compound	method	remark	undoped Seebeck coefficient (a, 300 K) [μV/K]	undoped Seebeck coefficient (a, 600 K) [μV/K]	undoped Seebeck coefficient (a, 900 K) [μV/K]	undoped Seebeck coefficient (c, 300 K) [μV/K]	undoped Seebeck coefficient (c, 600 K) [μV/K]	undoped Seebeck coefficient (c, 900 K) [μV/K]
TiP-type HfAs	r2SCAN + SOC	The undoped crystal's own electrons and holes change the coefficient by 10 μV/K or more up to 10²¹ per cm³ at 300 K, up to 10²¹ at 600 K and up to 10²¹ at 900 K, and the second set's often at heavier doping and lower temperature too. Those values, of which some even have their sign reversed, hang on the overlap, and on giving electrons and holes the same relaxation time. r2SCAN can close a real gap. HSE06 gives these bands no gap	-14	-18	-17	-35	-54	-63